Calculated properties

Formula, Symmetry, System, lab value, Method, Remark, Result
cubic Cs₂AcPuO₆, Fm3̄m, -, -, r2SCAN+U, -, quadrupole coupling size (O) 3.24 MHz; highest NQR line (O) 0.971 MHz
monoclinic Sc₅SbSe₅, C2/m, "(100) facet, 17.3 Å thin film", -, DFT-r2SCAN, -, surface energy 1.29 J/m²
erniggliite (Tl₂SnAs₂S₆), -, "(0001) facet, Tl-terminated, with 3 S beneath, from the bulk band edges", -, DFT-HSE06, -, surface electron affinity 3.77 eV
BaCdSbF, P4/nmm, electrons, -, HSE06 + SOC, -, highest power factor over relaxation time (300 K) 4.4 ×10¹⁰ W/(m K² s); highest power factor over relaxation time (600 K) 10 ×10¹⁰ W/(m K² s); highest power factor over relaxation time (900 K) 15 ×10¹⁰ W/(m K² s)
orthorhombic RbAg₂VS₄, Ama2, -, -, r2SCAN+rVV10, -, hole mass (along c) 0.60 m_e; hole mass (along b) 7.4 m_e; hole mass (along a) 15 m_e
orthorhombic Ca₃TlBi₂, Immm, -, -, r2SCAN+rVV10, -, formation energy -0.89 eV per atom
In11S16, P-4m2, -, -, DFT-r2SCAN, "metallic, and in good metals electrons carry most of the heat", bulk over shear modulus 2.88; longitudinal sound speed 4.15 km/s; transverse sound speed 2.02 km/s; mean sound speed 2.27 km/s; Debye temperature 234 K; minimum lattice thermal conductivity 0.55 W/(m K)
NaMgCuF6, P312, "(11-20) surface, 10.3 Å film", -, DFT-PBEsol, -, surface electron affinity 7.50 eV
G-phase Zr₆Co₇Al₁₆, -, -, -, DFT-r2SCAN, -, shear modulus 101 GPa; Young's modulus 244 GPa
hexagonal Y₃RhIr₂Zn₃, P6̄2m, 193Ir Mössbauer parameters, -, DFT-r2SCAN, -, isomer shift against Ir metal (Ir) 2.10 mm/s
tetragonal NbNiCu₂, P4mm, -, -, MACE-MPA-0 (machine-learned potential), doubtful: it relaxed to a cell whose proportions differ from the given one's by over 8%, lowest optical phonon at the zone centre (negative if imaginary) 114.0 cm⁻¹
tetragonal Y₄Mg₃Co, P4/mmm, -, -, DFT-r2SCAN, -, volume 25.7 Å³ per atom
Ba3P2O2S6, P-3m1, -, -, r2SCAN + SOC, -, valence spin splitting 0.00 meV; valence spin splitting coefficient α 0.00 eV Å; conduction spin splitting 0.00 meV; conduction spin splitting coefficient α 0.00 eV Å
BeSiAsP, I212121, "P on As's site, in the growth that favours it most", -, r2SCAN with HSE06 band edges, -, formation energy with Fermi level at valence band top (charge 0) -0.06 eV
orthorhombic La₄FeSn, Immm, -, -, DFT-r2SCAN, -, states at the Fermi level 0.85 per eV per atom
tantalum diantimonide (201̄) on strontium selenide (100), -, -, -, r2SCAN+rVV10, -, shortest distance across 3.28 Å; interface dipole 0.95 eV
La2RhPt7Ge, Amm2, -, -, DFT-r2SCAN, -, mean interband ε2 from 800 to 2500 nm 47
hexagonal LaRuZn, P6̄2m, -, -, DFT-r2SCAN, -, permittivity at 633 nm (ε1) -10; permittivity at 633 nm (ε2) 32
amorphous Zr55Nb25Al20 oxide, -, -, -, r2SCAN+rVV10, a learned potential made the glass, density 4.97 g/cm³
orthorhombic Hg₃CdS₄, Pmn2₁, "Cd vacancy, in the growth environment that most promotes this defect", -, r2SCAN+rVV10 with HSE06 band edges, -, formation energy with Fermi level at valence band top (charge +4) -0.12 eV; formation energy with Fermi level at valence band top (charge +3) 0.36 eV; formation energy with Fermi level at valence band top (charge +2) 0.43 eV; formation energy with Fermi level at valence band top (charge +1) 1.18 eV; formation energy with Fermi level at valence band top (charge 0) 1.47 eV; formation energy with Fermi level at valence band top (charge -2) 2.77 eV
LiAg4F5, I4, -, -, DFT-r2SCAN, -, formation energy -1.54 eV per atom
In4GaPAs4, Imm2, -, -, DFT-r2SCAN, -, lattice constant a 4.216 Å; lattice constant b 4.226 Å; lattice constant c 30.00 Å; density 5.342 g/cm³; mean distance to the nearest neighbour 2.573 Å
triclinic CaEuP₂O₇, P1̄, -, -, DFT-r2SCAN, -, site moments (Eu) 6.77 μB
CrNi2Pt8, C2/m, -, -, r2SCAN + SOC, -, "orbital moments (spins along b, Cr) 0.113 μB; orbital moments (spins along b, Ni) -0.008 μB; orbital moments (spins along [0.27 0 1], Cr) 0.081 μB; orbital moments (spins along [0.27 0 1], Ni) 0.007 μB"
CoIrAl2, Fm-3m, -, -, DFT-r2SCAN, -, colour CIELAB (L*) 75
tetragonal TiW₇, P4/mmm, -, -, DFT-r2SCAN, -, volume 15.8 Å³ per atom
triclinic Ca₂MoN₃, P1̄, -, -, DFT-r2SCAN, -, mean Bader charge (Ca) 1.50 e; mean Bader charge (Mo) 1.77 e; mean Bader charge (N) -1.59 e
CuAu-ordered CuInS2, P-4m2, -, "CuInS2 (I-42d): electronic permittivity 6.3 (298 K, from refractive index squared), size of the birefringence 0.0082 (ne < no); CuInS2 (chalcopyrite, I-42d): refractive index 2.6", DFT-HSE06, -, electronic permittivity 6.77; refractive index 2.60; birefringence 0.068; reflectance below the gap 0.198; electronic polarisability 13.3 Å³ per formula unit
MnAl2GeO6, R3, on the lattice of MnAl2SnO6, -, DFT-r2SCAN, -, shear modulus (Hill average) 90.34 GPa; Young's modulus (Hill average) 229.6 GPa; elastic constant C11 326.1 GPa; elastic constant C12 128.1 GPa; elastic constant C13 70.92 GPa; elastic constant C33 314.6 GPa
Cu8Sb, I4/mmm, -, -, DFT-r2SCAN, -, bulk modulus 141 GPa
tetragonal CsPb₂Cl₅, I4/mcm, -, -, r2SCAN+rVV10 shifted to the HSE06 gap, -, onset of direct absorption at 1 per μm 4.95 eV; calculated onset above band gap 0.16 eV; onset of direct absorption at 10 per μm 4.96 eV; direct absorption at 589 nm 0.00 per μm; efficiency of an ideal solar cell 0.5 μm thick by direct absorption 0.0 %
Fm-3m Ag(100) on P-4m2 InGaSb2(001) [zincblende (100)], -, -, -, r2SCAN+rVV10 with HSE06 band edges, this method failed a lab check: a barrier's change between two metals on one substrate, electron barrier 0.106 eV; hole barrier 0.00692 eV